crystal, method, remark, Schottky barrier Φn [eV], Schottky barrier Φp [eV]
"Zr2Si/Si(001) Schottky junction, with segregated Te", r2SCAN with HSE06 band edges, this method failed its lab check, 0.34, 0.78